First-principles data

When Cr3AlC2 (P63/mmc) is calculated with r2SCAN, the unit-cell volume (Z = 2) is 130.6 Å³.
We ran PBE on monoclinic Mo5Ag (P2/m) and found that its volume of the unit cell (6 atoms) is 96.62 Å³.
We ran r2SCAN on tetragonal LaLuP2 (P4/mmm) and found that its volume of the unit cell (4 atoms) is 98.84 Å³.
We ran r2SCAN on hexagonal CoBe2 (P6_422) and found that its unit-cell volume (9 atoms) is 75.33 Å³ and its volume per atom is 8.370 Å³.
When orthorhombic Nb6MoMn (Cmmm) is calculated with PBEsol, the volume of the conventional unit cell (Z = 2) is 260.4 Å³ and the volume per atom is 16.27 Å³.
When Sr4Al6O12Te (I-43m) is calculated with r2SCAN, the unit-cell volume (46 atoms) is 828.0 Å³.
We ran r2SCAN+rVV10 on orthorhombic Ba2OI2 (Ibam) and found that its volume of the conventional unit cell (20 atoms) is 708.8 Å³ and its volume per atom is 35.44 Å³.
We ran r2SCAN on cubic ScIrNiIn (F-43m) and found that its volume of the conventional unit cell is 256.2 Å³ and its number of atoms in the cell is 16.
We ran PBE0 on A15 Mo3Al (Pm-3n) and found that its unit-cell volume (8 atoms) is 119.2 Å³.
When rhombohedral HfW2Si2C5 (R3m) is calculated with PBEsol, the unit-cell volume (hexagonal axes) is 369.9 Å³, the number of atoms in the cell is 30 and the volume per atom is 12.33 Å³.
When tetragonal ordered Mg0.5Hg0.5Se (P-4m2) is calculated with PBEsol, the volume of the unit cell (8 atoms) is 220.3 Å³.
When orthorhombic Sn4S3Se (Pmm2) is calculated with r2SCAN+rVV10, the unit-cell volume is 196.5 Å³ and the number of formula units Z is 1.